Simulation summary

Q: What does DFT (r2SCAN) give for a (100) slab of cubic Dy8CP6 (Fm-3m)?
A: The E_surf is 0.84 J/m2.

Task: estimate the r²SCAN+U+rVV10 result for a (110) slab of triclinic C20H28CoNa2O26 (P-1) (terminated by HO3 over CH5O).
Answer: E_surf 0.20 J/m2

Q: What does DFT (r2SCAN) give for a (110) slab of monoclinic PtPdTe4 (C2/m) (4.0 Å thick film)?
A: The E_surf is 0.50 J/m2.

Task: estimate the DFT (r2SCAN) result for a (112) slab of orthorhombic Y3AgN (Imma).
Answer: E_surf 1.29 J/m2

Task: estimate the DFT (r2SCAN) result for the (130) surface of SrCuScTe3 (Cmcm).
Answer: E_surf 0.38 J/m2

Q: What does DFT (r2SCAN) give for a (112) slab of tetragonal HfZrCo4B4 (P4/mmm) (spin polarisation off)?
A: The E_surf is 2.86 J/m2.

Task: estimate the DFT (r2SCAN) result for a (0001) slab of rhombohedral Nb2O3F3 (R-3m) (terminated by half a layer of F over Nb).
Answer: E_surf 0.70 J/m2

Q: What does DFT (r2SCAN) give for a (10-11) slab of rhombohedral Mo3S4 (R-3)?
A: The E_surf is 0.44 J/m2.

Task: estimate the DFT (r2SCAN) result for the (110) surface of Sr8Fe3N8 (C2/m).
Answer: E_surf 0.82 J/m2

Task: estimate the DFT (r2SCAN) result for a (111) slab of Nb6Ni16Si7 G phase (spin polarisation off).
Answer: E_surf 2.62 J/m2

Q: What does DFT (r2SCAN) give for the (110) surface of Na4Eu(CN2)3 (Im-3m)?
A: The E_surf is 0.56 J/m2.

Q: What does DFT (r2SCAN) give for the (100) surface of Zr2Rh3Pd3 (Pmmm)?
A: The E_surf is 2.18 J/m2.